Formula  Symmetry  Functional  Valence-band separation E_v1 − E_v2 [eV]
AsAuOSe  P21  r²SCAN  0.40